| Compound | Space group | Method | Result |
|---|---|---|---|
| Sn5S2Se8 | C2/m | r2SCAN+D3(BJ) | conventional cell volume (30 atoms) 771.4 Å³; volume per atom 25.71 Å³ |
| CePtGa₂ | Cmcm | PBEsol | volume of the conventional unit cell (Z = 4) 295.1 Å³; volume per atom 18.44 Å³ |